{"formula": "AuSnTe", "sg": "Pmn2₁", "xc": "r2SCAN+rVV10", "E_above_hull [meV per atom]": 30, "cohesive energy [eV/atom]": 3.43, "electronic density of states at the Fermi level N(E_F) [per eV per atom]": 0.43, "bare Sommerfeld coefficient [mJ/(mol K²)]": 3.06, "volumetric mass density [g cm⁻³]": 9.15, "heat of formation with spin-orbit effects included [eV/atom]": -0.169}